[PET-OMat-S (machine-learned potential)] Cu3Ir [Pm-3m]: unit-cell volume (4 atoms) = 50.30 Å³
[HSEsol] cubic O2Zr [Fm-3m]: unit-cell volume = 127.8 Å³, number of formula units Z = 4
[r2SCAN+U] Tl2Mn2(SO4)3 [P213]: unit-cell volume (Z = 4) = 1071 Å³, volume per atom = 14.09 Å³
[DFT (r2SCAN)] BiPd [P213]: unit-cell volume (Z = 4) = 172.9 Å³
[r2SCAN+SOC] NbTe4 [P4/mcc]: unit-cell volume = 303.4 Å³, number of formula units Z = 2
[DFT (PBEsol)] Sb2Sn2Te5 [P-1]: unit-cell volume = 290.1 Å³, number of formula units Z = 1
[DFT (r2SCAN)] NaSi2 [P-3m1]: unit-cell volume = 65.67 Å³, number of formula units Z = 1
[r2SCAN+rVV10] famatinite-type Cu3SbSe4: unit-cell volume (Z = 2) = 356.8 Å³